First-principles data

With r2SCAN+rVV10, we obtain for TiSbTe4 (P4/mcc) a cell volume V (12 atoms) of 342.1 Å³.
Calculations on BiGeSe2I (P63mc) with r2SCAN+D4 yield a cell volume V (Z = 2) of 298.0 Å³.
With DFT-r2SCAN, we obtain for sphalerite-type cadmium(II) selenide a cell volume V of 230.9 Å³, a number of atoms in the cell of 8 and a volume per atom of 28.86 Å³.
With MACE-MPA-0 (machine-learned potential), we obtain for CrMo3Fe2 (Amm2) a cell volume V of 166.5 Å³, a number of formula units Z of 2 and a volume per atom of 13.88 Å³.